Computed values

* CdHg2S2Se (R3m): PBEsol cell volume (hexagonal axes) 472.7 Å³, number of atoms in the cell 18
* monoclinic YCoO3 (P2_1/m): r2SCAN+U conventional cell volume (Z = 4) 227.2 Å³
* TiSe (P-6m2): GFN1-xTB (tight binding) conventional cell volume 36.21 Å³, number of atoms in the cell 2
* tetragonal MgHfO3 (P4mm): SevenNet-0 (machine-learned potential) cell volume V (5 atoms) 69.96 Å³
* rhombohedral YMn2NbO6 (R3): r2SCAN unit cell volume (hexagonal axes, Z = 3) 367.8 Å³
* rhombohedral Ti2PSe2 (R-3m): r2SCAN+rVV10 cell volume (hexagonal axes, 15 atoms) 287.2 Å³, volume per atom 19.15 Å³
* pyrochlore FeF3: r2SCAN unit cell volume 1105 Å³, number of formula units Z 16
* MgPb2SnSe2S2 (P2/m): SCAN unit cell volume 200.9 Å³, number of atoms in the cell 8, volume per atom 25.11 Å³
* CrIrPt2 (P4mm): r2SCAN unit cell volume (4 atoms) 57.60 Å³, volume per atom 14.40 Å³
* monoclinic AlGaSeS (Pm): r2SCAN+D3(BJ) volume of the unit cell (8 atoms) 186.3 Å³
* Ag2HgI3Cl (P1): r2SCAN conventional cell volume (7 atoms) 252.1 Å³
* tetragonal AlGaSb2 (P-4m2): r2SCAN cell volume V 116.7 Å³, number of formula units Z 1
* orthorhombic AgCo5Al6 (Cmmm): PBEsol conventional cell volume (24 atoms) 288.8 Å³
* Ba3AsClBr2 (P4/mmm): r2SCAN volume of the unit cell (Z = 1) 282.9 Å³
* tetragonal Ta2Pd (P4/nmm): r2SCAN volume of the conventional unit cell 101.5 Å³, number of atoms in the cell 6
* TiNiGe half-Heusler: PBE0 unit cell volume 175.7 Å³, number of atoms in the cell 12
* trigonal PbAlGeH (P3m1): revPBE unit cell volume 80.95 Å³, number of atoms in the cell 4
* KCo2O3 (R-3m): PBE+U cell volume V (hexagonal axes, 36 atoms) 526.7 Å³
* orthorhombic Lu3ScTe3O4 (Amm2): PBEsol volume of the conventional unit cell (22 atoms) 406.8 Å³, volume per atom 18.49 Å³
* Cu2ZnGeTe4 (I-4): vdW-DF3-opt2 unit cell volume 438.1 Å³, number of formula units Z 2
* TlVTe3 (C2221): PBEsol cell volume V 556.9 Å³, number of atoms in the cell 20
* orthorhombic Ti2InB2 (Cmmm): PET-MAD-S 1.6 (machine-learned potential) unit cell volume 125.8 Å³, number of atoms in the cell 10
* orthorhombic RbNa2CrH6 (Pnnm): r2SCAN volume of the unit cell (Z = 2) 269.8 Å³, volume per atom 13.49 Å³
* rhombohedral Ba3Ge2 (R-3): r2SCAN volume of the conventional unit cell (hexagonal axes) 1791 Å³, number of formula units Z 9, volume per atom 39.81 Å³